Calculated properties

FeN (Fm-3m) / PBE (remark: not the ground state; doubtful) / magnetic moment 2.12 μB per formula unit
Rh$_{2}$Te$_{3}$ (R-3, no. 148) / r2SCAN / magnetic moment 0.00 μB per formula unit
HfIr3B4 (P63/m) / PBEsol / magnetic moment 0.00 μB per formula unit
CuV$_{2}$O$_{6}$ (P-1, no. 2) / r2SCAN (remark: the magnetic order is undecided) / magnetic moment 1.00 μB per formula unit
Na$_{3}$Li$_{5}$Si$_{2}$O$_{8}$ (Cc, no. 9) / r2SCAN / magnetic moment 0.00 μB per formula unit
AgCuBr3 (C2/c) / r2SCAN+U+rVV10 / magnetic moment 0.00 μB per formula unit
DySF (P4/nmm, no. 129) / r2SCAN+rVV10 (remark: 4f moments left out) / magnetic moment 0.00 μB per formula unit
YFeIr (Cmcm, no. 63) / r2SCAN / magnetic moment 0.00 μB per formula unit
SrLaAl$_{3}$O$_{7}$ (Cmm2, no. 35) / r2SCAN / magnetic moment 0.00 μB per formula unit
TiSn (P6/mmm, no. 191) / PBEsol / magnetic moment 0.1 μB per formula unit
Mn2AsSb (P-6m2) / PBEsol / magnetic moment 5.42 μB per formula unit
Pd2Ag4Zn (I4/mmm) / r2SCAN / magnetic moment 0.00 μB per formula unit